Calculated properties

Al2Co3Ti in P4/mmm, No. 123
functional: PBEsol+DMFT
electronic specific-heat coefficient γ: 21.498 mJ/(mol K²)

MoNbVP3 in R3, No. 146, +0.8% equibiaxial strain in (0001)
functional: PBEsol+DMFT
electronic specific-heat coefficient γ: 8.628 mJ/(mol K²)

InNi2Pt in I-4m2, No. 119
functional: PBEsol+DMFT
electronic specific-heat coefficient γ: 16.660 mJ/(mol K²)

Co6TaGe5 in Cmmm, No. 65
functional: PBEsol+DMFT
electronic specific-heat coefficient γ: 51.35 mJ/(mol K²)

AlMn3Ta2 in P4/mmm, No. 123, -3.6% equibiaxial strain in (110)
functional: PBEsol+DMFT
electronic specific-heat coefficient γ: 25.482 mJ/(mol K²)

WCo in R-3m, (11-20) surface, 5.4 Å film
functional: PBEsol+DMFT
electronic specific-heat coefficient γ: 11.930 mJ/(mol K²)

Rh4TiMg3 in R-3m, No. 166
functional: PBEsol+DMFT
electronic specific-heat coefficient γ: 8.984 mJ/(mol K²)

Ni5SiS2 in I4/mmm, No. 139
functional: PBEsol+DMFT
electronic specific-heat coefficient γ: 12.744 mJ/(mol K²)

Ti3NP in I4/mcm, No. 140
functional: PBEsol+DMFT
electronic specific-heat coefficient γ: 7.240 mJ/(mol K²)

VTaC in Cm, No. 8
functional: PBEsol+DMFT
electronic specific-heat coefficient γ: 3.102 mJ/(mol K²)

NbZrN2 in P4/mmm, No. 123, +3.38% shear, axes [110] and [001]
functional: PBEsol+DMFT
electronic specific-heat coefficient γ: 4.684 mJ/(mol K²)

Co5Ge in P-3m1, No. 164, under an applied pressure of 2.5 GPa
functional: PBEsol+DMFT
electronic specific-heat coefficient γ: 179.22 mJ/(mol K²)

VNiSi in Pnma, (010) surface, 3.5 Å film
functional: PBEsol+DMFT
electronic specific-heat coefficient γ: 19.881 mJ/(mol K²)

Hf2VPtSe6Te2 in Pm
functional: PBEsol+DMFT
electronic specific-heat coefficient γ: 46.15 mJ/(mol K²)

GaNiIrLi in F-43m, No. 216
functional: PBEsol+DMFT
electronic specific-heat coefficient γ: 4.136 mJ/(mol K²)

B2 CoGa in Pm-3m, at 20 GPa
functional: PBEsol+DMFT
electronic specific-heat coefficient γ: 2.994 mJ/(mol K²)